Computed values

Within HSE06, triclinic KBiMn2Cl8 (space group P-1) is found to have a calculated energy band gap of 4.0 eV. Within r²SCAN, Co and Mg on each other's sites in MgCoGe (space group P4/nmm) (charge: 0) is found to have a swap energy ΔE_swap for two nearby atoms of 2.39 eV. Within r²SCAN, YGe on InAlP2(110) is found to have an interface energy of -0.49 J m⁻². monoclinic LuScIn4S8 (space group C2/m) (biaxial ε∥ = -2%, (010) plane) was studied in HISS, where its near-Fermi-level density of states (DOS, window half-width ≈ 0.4 eV) equals 0.323 states/eV per atom, its strain energy per atom equals 4.540 meV per atom and its average of the two in-plane principal stresses (tension taken as positive) equals -1.517 GPa. In4BiP3 (space group P-43m) was studied in PET-OMAD-S (machine-learned potential), where its arithmetic mean of the Voigt and Reuss shear moduli equals 23.29 GPa, its isotropic Young's modulus in the Voigt–Reuss–Hill (VRH) scheme equals 61.06 GPa, its maximum phonon frequency at Γ (simulation cell) equals 289.3 1/cm, its excess enthalpy over a mechanical mixture of F-43m InP and F-43m InBi equals 63.02 meV per atom, its Hill-averaged Poisson ratio equals 0.311 and its aggregate compressional wave velocity VP equals 3.887 km s⁻¹. Within r2SCAN with HSE06 band edges, a film of Ti3Ir on ZnO (10-10) (remark: this method failed its lab check) is found to have an n-type Schottky barrier of -0.39 eV and a p-type Schottky barrier of 2.89 eV. Within r2SCAN + SOC, electron transport in vacancy-ordered double perovskite cesium hexachlorotitanate is found to have an absolute Seebeck coefficient S(T = 300 K) at doping level N = 1e+18 cm⁻³ of -737 μV K⁻¹, an absolute Seebeck coefficient S(T = 300 K) at doping level N = 1e+19 cm⁻³ of -539 μV K⁻¹, an absolute Seebeck coefficient S(T = 300 K) at doping level N = 1e+20 cm⁻³ of -341 μV K⁻¹ and an absolute Seebeck coefficient S(T = 300 K) at doping level N = 1e+21 cm⁻³ of -148 μV K⁻¹. Within r²SCAN, a tetragonal Na2Li2Mn2P2S(100) slab (space group I4mm) is found to have a surface formation energy of 0.8 J m⁻². Within r2SCAN+U, hexagonal Mn3SnO8 (space group P63mc) (temperature: 300 K) is found to have a third-order anharmonic force in classically sampled thermal configurations as a percent of the harmonic force of 13, a percentage of the inverse lifetime of heat-carrying phonons due to four-phonon collisions of 2 and a tunnelling contribution as a percentage of thermal conductivity of 1. Na2SrLaF8 (space group I-4m2) was studied in HSE06, where its magnitude of the largest F magnetic moment within atomic spheres equals 0.13 Bohr magnetons. Within PBEsol, SrMg4Sc (space group F-43m) (+2.4% uniaxial strain along [110]) (remark: without LO-TO splitting) is found to have a highest optical phonon frequency at Γ of 318 1/cm. Within HSE06 + SOC, wurtzite-stannite Cu2HgGeS4 is found to have a thermoelectric power of the undoped crystal at 900 K with density-of-states scattering of -651 μV K⁻¹. Within r2SCAN+rVV10 shifted to the HSE06 gap, Rb3PaNp3S8 (space group R-3m) is found to have a calculated E_onset − Eg of 0.21 eV, an optical absorption edge at 10 μm⁻¹ (direct transitions only) of 2.14 eV, a coefficient of direct absorption for 589 nm light of 6.3 per μm and an ideal solar cell efficiency for a 0.5 μm thick absorber with direct absorption only of 26.9 %. Within PBEsol, Zr substituting for Y in YIr2Si2 (space group Cmme) (1 in 6) is found to have a near-Fermi-level density of states (DOS, window half-width ≈ 0.4 eV) of 0.455 states/eV per atom. tetragonal MgGa2GeN4 (space group I-42m) (temperature: 300 K) was studied in r²SCAN, where its phonon frequency below which 50% of the heat is carried equals 96 1/cm and its phonon frequency below which 90% of the heat is carried equals 167 1/cm. 1L-SnSe2/1L-antimonene was studied in r2SCAN+rVV10 with HSE06 band edges (remark: unreliable, as it has next to no gap; this method failed a lab check: barrier for holes), where its Ev(antimonene) - Ev(SnSe2) equals 1.11 eV. Within r²SCAN, tetragonal La2MnNi3Sb4 (space group P-4m2) is found to have a d ln M/d ln V of 0.48 and a B of 92.5 GPa. Within B3LYP, tetragonal Na2ZnGe2Se6 (space group I4/mcm) (structure relaxed with r2SCAN+rVV10) is found to have a calculated minimum vertical gap between the valence and conduction bands of 2.70 eV. Within r2SCAN+D3(BJ), a two-dimensional structure of orthorhombic ordered BiSbS1.5Se1.5 (space group Pmc21) (2-layer slab) is found to have a nearest-neighbor distance averaged over all atoms of 2.636 angstrom, a thickness between the outermost atoms of 10.85 angstrom and a mean interlayer spacing ⟨d⟩ of 5.903 angstrom. Within r2SCAN+rVV10, monolayer BiOCl on TaN(110) (remark: the sheet didn't stay whole) is found to have an unrelaxed work of separation W_sep of 2.55 J m⁻², an out-of-plane spacing between the 2D layer and the electrode of 2.33 angstrom, a WF of the contact of 4.32 eV and a vacuum level shift on adding the 2D layer of 0.146 eV. hcp hafnium was studied in r²SCAN, where its heat of formation equals 0.0 eV per atom. cubic VFeNiAl (space group F-43m) was studied in r²SCAN, where its L* value equals 81, its redness (a*) equals 0.00, its CIE b* equals -4 and its CIELAB chroma equals 4. V5MoC4 (space group P4/m) was studied in AM05, where its near-Fermi-level density of states (DOS, window half-width ≈ 0.2 eV) equals 0.503 states/eV per atom. Within r²SCAN, amorphous Be2Y2O5 on 4H-SiC (remark: a learned potential made the glass) is found to have a density of the insulating layer of 4.35 g/cm^3 and an ε_inf (insulator) of 3.49. Within r²SCAN, thortveitite-type Cd2As2O7 (space group C2/m) is found to have a hole effective mass along the b axis of 1.0 m_e, a m*h (19° off [101]) of 1.4 m_e and a m*h (2° off [10−1]) of 8.9 m_e. Within r²SCAN, monoclinic Ti2Pd4Au3 (space group C2/m) is found to have a reflectivity at 450 nm of 57 %, a reflectivity at 550 nm of 56 %, a reflectivity at 633 nm of 54 % and a reflectivity at 650 nm of 54 %. a tetragonal CdAs4(102) slab (space group P41212) was studied in r2SCAN+rVV10, where its surface formation energy equals 0.7 J m⁻². Within r²SCAN, monoclinic La8PtGa2 (space group C2/m) is found to have a ρ × λ (worst axis) of 43.4 ×10⁻¹⁶ Ω m². Within r2SCAN+rVV10, 121Sb Mössbauer spectroscopy of orthorhombic CdSnSbAs (space group I212121) is found to have a Sb Mössbauer shift δ (w.r.t. InSb) of -0.09 mm/s, a Sb quadrupole interaction eQV_zz of 10.79 mm/s, a main component Vzz of the EFG tensor at Sb of -24.6 ×10²¹ V/m² and a (Vxx − Vyy)/Vzz at the Sb site of 0.73. rhombohedral NaPu2Br6 (space group R3) was studied in r2SCAN+rVV10, where its E(VB) − E(VB−1) in the spin channel of the valence-band maximum equals 0.27 eV. monoclinic Y3RuBr3 (space group P21/m) was studied in r2SCAN+rVV10, where its interband ε2 at 0.5 eV equals 9.7, its interband ε2 at 0.75 eV equals 3.9, its interband ε2 at 1 eV equals 5.1, its interband ε2 at 1.25 eV equals 2.7, its interband ε2 at 1.5 eV equals 3.9 and its interband ε2 at 2 eV equals 7.0. SrCeO2Br (space group Cmc21) was studied in r2SCAN+U, where its mean Sr Bader volume equals 18.9 Å3, its mean Ce Bader volume equals 21.5 Å3, its mean O Bader volume equals 15.4 Å3 and its mean Br Bader volume equals 41.4 Å3.